First-principles data

At the r2SCAN+rVV10 level, TlS (R-3m) shows a bare plasma frequency ωpl of 1.17 eV, a Fermi velocity vF (rms) of 4.32 ×10⁵ m/s, a product of resistivity and mean free path of 167 ×10⁻¹⁶ Ω m², an ωp,min of 0.85 eV, a maximum plasma frequency of 1.63 eV and a product of resistivity and electron mean free path along the most favourable axis of 89.6 ×10⁻¹⁶ Ω m².
At the r²SCAN level, CaNi3ZnC (P6/mmm) shows a bare plasma frequency ωpl of 2.55 eV, a Fermi velocity vF (rms) of 3.44 ×10⁵ m/s, a product of resistivity and mean free path of 29.0 ×10⁻¹⁶ Ω m², an ωp,min of 2.34 eV, a maximum plasma frequency of 2.65 eV and a product of resistivity and electron mean free path along the most favourable axis of 28.6 ×10⁻¹⁶ Ω m².
At the r²SCAN level, ZrRhPdPt (Pmmm) shows a bare plasma frequency ωpl of 4.26 eV, a Fermi velocity vF (rms) of 3.56 ×10⁵ m/s, a product of resistivity and mean free path of 11.1 ×10⁻¹⁶ Ω m², an ωp,min of 4.16 eV, a maximum plasma frequency of 4.44 eV and a product of resistivity and electron mean free path along the most favourable axis of 9.23 ×10⁻¹⁶ Ω m².
According to r²SCAN, CeAg2Ge2 (I4/mmm) has a bare plasma frequency ωpl of 3.79 eV, a Fermi velocity vF (rms) of 6.46 ×10⁵ m/s, a product of resistivity and mean free path of 23.5 ×10⁻¹⁶ Ω m², an ωp,min of 3.44 eV, a maximum plasma frequency of 3.95 eV and a product of resistivity and electron mean free path along the most favourable axis of 22.8 ×10⁻¹⁶ Ω m².
According to r²SCAN, Zr4CAs2N (P-3m1) has a bare plasma frequency ωpl of 3.67 eV, a Fermi velocity vF (rms) of 4.77 ×10⁵ m/s, a product of resistivity and mean free path of 18.0 ×10⁻¹⁶ Ω m², an ωp,min of 2.55 eV, a maximum plasma frequency of 4.11 eV and a product of resistivity and electron mean free path along the most favourable axis of 14.7 ×10⁻¹⁶ Ω m².
According to r²SCAN, CrAl10 (Fd-3m) has a bare plasma frequency ωpl of 2.73 eV, a Fermi velocity vF (rms) of 3.33 ×10⁵ m/s, a product of resistivity and mean free path of 24.6 ×10⁻¹⁶ Ω m² and a transport spin polarisation of -4 %.
According to r²SCAN, Na3Pu3VS8 (R-3m) has a bare plasma frequency ωpl of 0.28 eV, a Fermi velocity vF (rms) of 0.39 ×10⁵ m/s, a product of resistivity and mean free path of 337 ×10⁻¹⁶ Ω m², an ωp,min of 0.04 eV, a maximum plasma frequency of 0.34 eV and a product of resistivity and electron mean free path along the most favourable axis of 230 ×10⁻¹⁶ Ω m².
According to r²SCAN, MgMn2Pt9 (P4/mmm) has a bare plasma frequency ωpl of 4.34 eV, a Fermi velocity vF (rms) of 3.76 ×10⁵ m/s, a product of resistivity and mean free path of 11.2 ×10⁻¹⁶ Ω m², an ωp,min of 3.77 eV, a maximum plasma frequency of 4.60 eV and a product of resistivity and electron mean free path along the most favourable axis of 9.96 ×10⁻¹⁶ Ω m².
According to r²SCAN, Mg4PdSn2 (Cmmm) has a bare plasma frequency ωpl of 5.37 eV, a Fermi velocity vF (rms) of 8.86 ×10⁵ m/s, a product of resistivity and mean free path of 15.8 ×10⁻¹⁶ Ω m², an ωp,min of 4.83 eV, a maximum plasma frequency of 5.80 eV and a product of resistivity and electron mean free path along the most favourable axis of 13.2 ×10⁻¹⁶ Ω m².
At the r²SCAN level, La2Y3Co2 (C2/m) shows a bare plasma frequency ωpl of 2.58 eV, a Fermi velocity vF (rms) of 2.93 ×10⁵ m/s, a product of resistivity and mean free path of 23.1 ×10⁻¹⁶ Ω m², an ωp,min of 2.22 eV, a maximum plasma frequency of 2.98 eV and a product of resistivity and electron mean free path along the most favourable axis of 18.1 ×10⁻¹⁶ Ω m².
According to r2SCAN+rVV10, BaYS2 (R-3m) has a bare plasma frequency ωpl of 4.50 eV, a Fermi velocity vF (rms) of 7.41 ×10⁵ m/s, a product of resistivity and mean free path of 18.6 ×10⁻¹⁶ Ω m², an ωp,min of 4.45 eV, a maximum plasma frequency of 4.52 eV and a product of resistivity and electron mean free path along the most favourable axis of 18.4 ×10⁻¹⁶ Ω m².
According to r²SCAN, Ti3Co2Zn (P4/mmm) has a bare plasma frequency ωpl of 2.34 eV, a Fermi velocity vF (rms) of 2.58 ×10⁵ m/s, a product of resistivity and mean free path of 25.2 ×10⁻¹⁶ Ω m², an ωp,min of 0.85 eV, a maximum plasma frequency of 2.81 eV and a product of resistivity and electron mean free path along the most favourable axis of 17.7 ×10⁻¹⁶ Ω m².